r²SCAN gives YCuSeS in P3m1 a bulk modulus K of 74 GPa.

r²SCAN predicts that intermetallic CaRhGa in #62 has an unscreened Drude plasma frequency ħω_p of 3.62 eV, a lowest bare plasma energy over all polarisations of 2.36 eV, an energy of the lowest plasmon mode of 12.25 eV, a localized surface plasmon resonance quality factor −ε_1/ε_2 at 633 nm of 0.26, a fraction of incident sunlight absorbed by an opaque specimen of 41 % and a visible transmittance T_vis at a film thickness of 10 nm of 31 %.

PBEsol predicts that gallium-site cadmium (Cd_Ga) in intermetallic Rh7Ga in #225 (1 in 4) has an energy of substitution of 1.6 eV.

r2SCAN+rVV10 gives nickel cobalt telluride (NiCoTe2) in #72 a bulk modulus K of 36 GPa.

r²SCAN predicts that intermetallic MgTi4Ru5 in #123 has a shear modulus of 99.2 GPa, an E-modulus of 254 GPa, a Poisson's ratio (μ) of 0.28, a ρ of 8.23 g/cm³, a bulk modulus B of 193 GPa and a universal anisotropy index A^U of 0.33.

r2SCAN with HSE06 band edges predicts that zinc on the barium site (Zn_Ba) in barium zinc fluoride (BaZnF4) in #36 (in the growth that favours it most) has a defect formation energy at mid-gap of 1.16 eV.

HSE06 gives a barium-site vacancy (V_Ba) in barium bismuth oxide (Ba4Bi2O) in #107 (site 4b at 0 0.5 0.16) (remark: further charges may be stable) a charge-state transition level (-/2-) referenced to the VBM of 0.04 eV and a charge-state transition level (-/2-) under the CBM of 1.03 eV.

r²SCAN predicts that hafnium palladium hydride (Hf2PdH2) in #139 has a (ρλ)_max (worst transport axis) of 9.01 ×10⁻¹⁶ Ω m².

r2SCAN+U predicts that radium strontium cobalt oxide (RaSrCo2O6) in #38 has an effective mass of electrons of 19.00 m0.

HSE06 predicts that interstitial C next to interstitial O in 4H-SiC in P63mc has an E_b ((C_i–O_i)^2+ from C_i^2+ + O_i^0, positive if bound) of 2.97 eV, an E_b ((C_i–O_i)^+ from C_i^+ + O_i^0, positive if bound) of 2.83 eV, an E_b ((C_i–O_i)^0 from C_i^0 + O_i^0, positive if bound) of 2.40 eV, an E_b ((C_i–O_i)^- from C_i^- + O_i^0, positive if bound) of 2.19 eV and an E_b ((C_i–O_i)^2- from C_i^0 + O_i^2-, positive if bound) of 1.70 eV.

HSE06 predicts that a random alloy of Pb0.75Mn0.25Se in #225 has a computed energy gap of 0.9 eV.

r²SCAN gives the (1 0 3) surface of manganese boride (Mn5B3) in #140 a surface energy per unit area of 2.5 J m-2.